First-principles data

an independent-particle absorption spectrum (r2SCAN, shifted to HSE06's gap) gives Sr5W3O14 [Cc] (gap: HSE06, wavelength: 532, thickness: 500) a calculated absorption onset relative to the band gap of 0.58 eV, a n at 532 nm of 2.10 and a double refraction for 532 nm light of 0.074.

an independent-particle absorption spectrum (r2SCAN+rVV10, shifted to HSE06's gap) gives Ag3AsS4 [Pmn21] (gap: HSE06, wavelength: 589, thickness: 500) a calculated absorption onset relative to the band gap of 0.13 eV, a n at 589 nm of 3.10 and a double refraction for 589 nm light of 0.083.